Computed values

- BaB2Se4 (Cccm), Se vacancy, site 8k at 0.25 0.25 0.14: r²SCAN+rVV10 with HSE06 band edges (remark: further charges may be stable) ε(2+/0) − Ev 1.00 eV, Ec − ε(2+/0) 1.54 eV
- spinel magnesium scandium selenide (Fd-3m), Se vacancy (VSe): r²SCAN with HSE06 band edges (remark: further charges may be stable) ε(2+/0) − Ev 1.84 eV, Ec − ε(2+/0) 0.19 eV
- cubic zirconium oxide sulfide, F substituting for S (FS): r²SCAN with HSE06 band edges ε(+/0) − Ev 3.49 eV, Ec − ε(+/0) 0.05 eV
- CdAlAsSe (R3m), Al vacancy (VAl): HSE06 ε(0/2-) − Ev 1.11 eV, Ec − ε(0/2-) 0.90 eV, ε(2-/3-) − Ev 1.60 eV, Ec − ε(2-/3-) 0.41 eV
- ordered Hf0.5Zr0.5O2 (Pc), complex of Ga substituting for Hf and Sc substituting for Hf (GaHf–ScHf), ordered alloy: r2SCAN (remark: Ga_Hf–Sc_Hf(-4) can rearrange into a lower defect; some electrons of Ga_Hf–Sc_Hf(-4) may be the host's own; the host may rearrange around Ga_Hf–Sc_Hf(-4)) ε(2-/4-) − Ev 4.60 eV
- monoclinic hafnium(IV) oxide (P21/c), complex of La substituting for Hf and the Cu interstitial (La_Hf–Cu_i): HSE06 ε(2+/+) − Ev 0.93 eV, Ec − ε(2+/+) 4.76 eV, ε(+/0) − Ev 2.61 eV, Ec − ε(+/0) 3.08 eV, ε(0/2-) − Ev 5.00 eV, Ec − ε(0/2-) 0.69 eV
- Ca2Pt3O8 (R-3m), La substituting for Ca (LaCa): DD-RSH-CAM (remark: further charges may be stable) ε(+/0) − Ev 2.75 eV, Ec − ε(+/0) 1.42 eV
- 2H-WSe2 (P63/mmc), Cl on Se's site next to Re on W's site: HSE06 ε(2+/+) − Ev 0.23 eV, Ec − ε(2+/+) 1.22 eV, ε(+/0) − Ev 0.71 eV, Ec − ε(+/0) 0.74 eV
- Cd3TeS2 (Fdd2), F on Te's site: HSE06 ε(+/0) − Ev 1.65 eV, Ec − ε(+/0) 0.02 eV
- Ca5Al2P6 (Pbam), Ge substituting for P (GeP), 4h site at (0.01, 0.41, 0.5): r²SCAN with HSE06 band edges ε(+/0) − Ev 0.19 eV, Ec − ε(+/0) 1.00 eV, ε(0/-) − Ev 0.67 eV, Ec − ε(0/-) 0.52 eV
- tetragonal rutile tin(IV) oxide, complex of N substituting for O and Ta substituting for Sn (NO–TaSn): HSE06 (remark: N_O–Ta_Sn(+6) may not be converged; the host may rearrange around N_O–Ta_Sn(+6)) ε(6+/+) − Ev 0.61 eV, Ec − ε(6+/+) 2.23 eV
- AgCuHgSiSe4 (I-4), interstitial H: r²SCAN with HSE06 band edges ε(+/0) − Ev 0.84 eV, Ec − ε(+/0) 0.01 eV
- B1 yttrium(III) nitride, N self-interstitial (N_i): HSE06 ε(0/-) − Ev 0.77 eV, Ec − ε(0/-) 0.32 eV
- Sr3Ga2O6 (I4/mmm), N substituting for O (NO), 8g site at (0, 0.5, 0.08): r²SCAN with HSE06 band edges ε(0/-) − Ev 2.15 eV, Ec − ε(0/-) 0.71 eV
- wurtzite AlAs (P63mc), As vacancy: HSE06 (remark: further charges may be stable) ε(3+/+) − Ev 0.25 eV, Ec − ε(3+/+) 2.14 eV, ε(+/-) − Ev 1.28 eV, Ec − ε(+/-) 1.12 eV, ε(-/3-) − Ev 2.02 eV, Ec − ε(-/3-) 0.37 eV
- gallium mononitride, Ba substituting for Ga (BaGa): r²SCAN with HSE06 band edges (remark: further charges may be stable) ε(0/-) − Ev 1.16 eV, Ec − ε(0/-) 2.04 eV